Calculated properties

| Compound | Space group | Case | Functional | Result | experiment |
|---|---|---|---|---|---|
| ordered Cd0.5Zn0.5O | P-6m2, No. 187 | - | PBE | G_VRH 26.94 GPa; Young's modulus (Voigt–Reuss–Hill average) 74.95 GPa; stiffness matrix element C11 150.4 GPa; stiffness matrix element C12 119.3 GPa; stiffness matrix element C13 88.50 GPa; stiffness matrix element C33 144.0 GPa | - |
| cadmium dichloride | Pnnm, No. 58 | on the lattice of CaCl2 | PET-OMAD-S (machine-learned potential) | G_VRH 7.11 GPa; Young's modulus (Voigt–Reuss–Hill average) 18.52 GPa; Poisson's ratio ν_H in the Hill approximation 0.302; longitudinal acoustic velocity (polycrystalline average) 2.616 km/s; polycrystalline transverse sound velocity 1.394 km/s; Debye temperature from elastic wave velocities 153.2 K | - |
| NbMo2 | I4/mmm, No. 139 | - | PET-MAD-S 1.6 (machine-learned potential) | G_VRH 77.83 GPa; Young's modulus (Voigt–Reuss–Hill average) 202.1 GPa; stiffness matrix element C11 304.6 GPa; stiffness matrix element C12 98.99 GPa; stiffness matrix element C13 100.7 GPa; stiffness matrix element C33 293.4 GPa | - |
| TiMoAlC | P63mc, No. 186 | - | MACE-MPA-0 (machine-learned potential) | G_VRH 105.9 GPa; Young's modulus (Voigt–Reuss–Hill average) 269.2 GPa; stiffness matrix element C11 337.4 GPa; stiffness matrix element C12 138.7 GPa; stiffness matrix element C13 120.9 GPa; stiffness matrix element C33 329.3 GPa | - |
| hafnium germanate | Cmmm, No. 65 | - | PET-OMat-S (machine-learned potential) | G_VRH 106.6 GPa; Young's modulus (Voigt–Reuss–Hill average) 272.6 GPa; Poisson's ratio ν_H in the Hill approximation 0.279; longitudinal acoustic velocity (polycrystalline average) 6.701 km/s; polycrystalline transverse sound velocity 3.710 km/s; Debye temperature from elastic wave velocities 549.0 K | - |
| ordered Ga0.5Al0.5P | P-4m2, No. 115 | - | PET-OMat-S (machine-learned potential) | G_VRH 48.44 GPa; Young's modulus (Voigt–Reuss–Hill average) 120.4 GPa; stiffness matrix element C11 151.6 GPa; stiffness matrix element C12 27.33 GPa; stiffness matrix element C13 55.36 GPa; stiffness matrix element C33 123.0 GPa | - |
| CdZn5S6 | P3m1, No. 156 | - | PET-OMAD-S (machine-learned potential) | G_VRH 29.55 GPa; Young's modulus (Voigt–Reuss–Hill average) 77.89 GPa; stiffness matrix element C11 110.4 GPa; stiffness matrix element C12 53.84 GPa; stiffness matrix element C13 43.53 GPa; stiffness matrix element C33 141.0 GPa | - |
| ordered Mg0.5Zn0.5O | P3m1, No. 156 | +1.5% biaxial strain in the (0001) plane | PBEsol | G_VRH 41.15 GPa; Young's modulus (Voigt–Reuss–Hill average) 111.0 GPa; stiffness matrix element C11 193.2 GPa; stiffness matrix element C12 107.7 GPa; stiffness matrix element C13 98.17 GPa | - |
| TiWN2 | P-6m2, No. 187 | - | PET-OMAD-S (machine-learned potential) | G_VRH 207.6 GPa; Young's modulus (Voigt–Reuss–Hill average) 507.1 GPa; stiffness matrix element C11 577.7 GPa; stiffness matrix element C12 153.4 GPa; stiffness matrix element C13 156.3 GPa; stiffness matrix element C33 644.9 GPa | - |
| NbMo | P4/nmm, No. 129 | 2 + 2 superlattice | MACE-MPA-0 (machine-learned potential) | G_VRH 65.99 GPa; Young's modulus (Voigt–Reuss–Hill average) 181.6 GPa; Poisson's ratio ν_H in the Hill approximation 0.376; longitudinal acoustic velocity (polycrystalline average) 5.965 km/s; polycrystalline transverse sound velocity 2.662 km/s; Debye temperature from elastic wave velocities 348.9 K | Nb0.5Mo0.5 (alloy, bcc, Im-3m): Debye temperature = 380 K (calorimetric) |